* LaMg2Cu2Ge2 (R-3m): r²SCAN intraband plasma frequency 3.70 eV, r.m.s. Fermi speed 6.62 ×10⁵ m/s, ρ0 × λ 24.6 ×10⁻¹⁶ Ω m², smallest intraband plasma frequency 3.66 eV, highest plasma frequency ωp in any direction 3.79 eV, best-axis ρλ 23.6 ×10⁻¹⁶ Ω m²
* KAg2SbBr8 (P-1, #2): r²SCAN+rVV10 intraband plasma frequency 1.42 eV, r.m.s. Fermi speed 2.65 ×10⁵ m/s, ρ0 × λ 70.3 ×10⁻¹⁶ Ω m², smallest intraband plasma frequency 0.36 eV, highest plasma frequency ωp in any direction 2.24 eV, best-axis ρλ 30.3 ×10⁻¹⁶ Ω m²
* Ca4AuZn3 (Pmm2, #25): r²SCAN intraband plasma frequency 4.49 eV, r.m.s. Fermi speed 5.56 ×10⁵ m/s, ρ0 × λ 14.5 ×10⁻¹⁶ Ω m², smallest intraband plasma frequency 3.34 eV, highest plasma frequency ωp in any direction 5.48 eV, best-axis ρλ 10.2 ×10⁻¹⁶ Ω m²
* Cu14AgGa (Amm2, #38): r²SCAN intraband plasma frequency 6.90 eV, r.m.s. Fermi speed 8.73 ×10⁵ m/s, ρ0 × λ 9.48 ×10⁻¹⁶ Ω m², smallest intraband plasma frequency 6.86 eV, highest plasma frequency ωp in any direction 6.94 eV, best-axis ρλ 9.41 ×10⁻¹⁶ Ω m²
* Fe2SbS3 (Pm, #6): r²SCAN intraband plasma frequency 1.77 eV, r.m.s. Fermi speed 2.93 ×10⁵ m/s, ρ0 × λ 48.4 ×10⁻¹⁶ Ω m², smallest intraband plasma frequency 1.13 eV, highest plasma frequency ωp in any direction 2.24 eV, best-axis ρλ 29.1 ×10⁻¹⁶ Ω m²
* ScZr2InN (P4/mmm, #123): r²SCAN intraband plasma frequency 3.38 eV, r.m.s. Fermi speed 3.73 ×10⁵ m/s, ρ0 × λ 17.1 ×10⁻¹⁶ Ω m², smallest intraband plasma frequency 3.13 eV, highest plasma frequency ωp in any direction 3.83 eV, best-axis ρλ 13.3 ×10⁻¹⁶ Ω m²
* La5AuTe4 (I4/m): r²SCAN+rVV10 intraband plasma frequency 1.64 eV, r.m.s. Fermi speed 2.96 ×10⁵ m/s, ρ0 × λ 56.6 ×10⁻¹⁶ Ω m², smallest intraband plasma frequency 1.11 eV, highest plasma frequency ωp in any direction 1.86 eV, best-axis ρλ 45.9 ×10⁻¹⁶ Ω m²
* CuInCr4Te8 (F-43m, #216): r²SCAN+rVV10 intraband plasma frequency 0.59 eV, r.m.s. Fermi speed 2.50 ×10⁵ m/s, ρ0 × λ 438 ×10⁻¹⁶ Ω m², charge-current spin polarization Pj -42 %
* SrZnGa3 (I-4m2, #119): r²SCAN intraband plasma frequency 4.97 eV, r.m.s. Fermi speed 8.81 ×10⁵ m/s, ρ0 × λ 18.6 ×10⁻¹⁶ Ω m², smallest intraband plasma frequency 3.57 eV, highest plasma frequency ωp in any direction 5.54 eV, best-axis ρλ 15.7 ×10⁻¹⁶ Ω m²
* LaMgRu2Ge2 (P4mm, #99): r²SCAN intraband plasma frequency 2.89 eV, r.m.s. Fermi speed 4.11 ×10⁵ m/s, ρ0 × λ 26.0 ×10⁻¹⁶ Ω m², smallest intraband plasma frequency 2.53 eV, highest plasma frequency ωp in any direction 3.06 eV, best-axis ρλ 22.5 ×10⁻¹⁶ Ω m²
* CsSrMn2Cl8 (P-3, #147): r²SCAN+U+rVV10 intraband plasma frequency 0.35 eV, r.m.s. Fermi speed 0.45 ×10⁵ m/s, ρ0 × λ 189 ×10⁻¹⁶ Ω m², smallest intraband plasma frequency 0.35 eV, highest plasma frequency ωp in any direction 0.37 eV, best-axis ρλ 185 ×10⁻¹⁶ Ω m²
* FeCoIr4 (Cmc21): r²SCAN intraband plasma frequency 2.46 eV, r.m.s. Fermi speed 1.94 ×10⁵ m/s, ρ0 × λ 17.7 ×10⁻¹⁶ Ω m², smallest intraband plasma frequency 2.02 eV, highest plasma frequency ωp in any direction 2.91 eV, best-axis ρλ 13.3 ×10⁻¹⁶ Ω m²
* FePd4Zn (P4/mmm): r²SCAN intraband plasma frequency 5.56 eV, r.m.s. Fermi speed 6.69 ×10⁵ m/s, ρ0 × λ 11.4 ×10⁻¹⁶ Ω m², smallest intraband plasma frequency 4.82 eV, highest plasma frequency ωp in any direction 5.90 eV, best-axis ρλ 10.2 ×10⁻¹⁶ Ω m²
* YMnNiSi2 (I-4m2, #119): r²SCAN intraband plasma frequency 4.00 eV, r.m.s. Fermi speed 4.87 ×10⁵ m/s, ρ0 × λ 17.8 ×10⁻¹⁶ Ω m², smallest intraband plasma frequency 3.55 eV, highest plasma frequency ωp in any direction 4.79 eV, best-axis ρλ 13.4 ×10⁻¹⁶ Ω m²
* K4Y3ThS8 (R-3m, #166): r²SCAN+rVV10 intraband plasma frequency 1.99 eV, r.m.s. Fermi speed 3.64 ×10⁵ m/s, ρ0 × λ 45.7 ×10⁻¹⁶ Ω m², smallest intraband plasma frequency 1.71 eV, highest plasma frequency ωp in any direction 2.12 eV, best-axis ρλ 41.7 ×10⁻¹⁶ Ω m²
* VRhPdAu (P4mm, #99): r²SCAN intraband plasma frequency 5.19 eV, r.m.s. Fermi speed 4.79 ×10⁵ m/s, ρ0 × λ 9.24 ×10⁻¹⁶ Ω m², smallest intraband plasma frequency 2.93 eV, highest plasma frequency ωp in any direction 6.01 eV, best-axis ρλ 6.99 ×10⁻¹⁶ Ω m²